{"formula": "BaMnSe2", "sg": "No. 14", "xc": "r2SCAN+rVV10", "⟨V_Bader⟩(Ba) [Å^3]": 27.6, "⟨V_Bader⟩(Mn) [Å^3]": 14.8, "⟨V_Bader⟩(Se) [Å^3]": 36.7}
{"formula": "La3Rh3Bi4", "sg": "No. 220", "xc": "r2SCAN+rVV10", "average partial charge on lanthanum by Bader partitioning [e]": 1.48, "average partial charge on rhodium by Bader partitioning [e]": -0.96, "average partial charge on bismuth by Bader partitioning [e]": -0.39}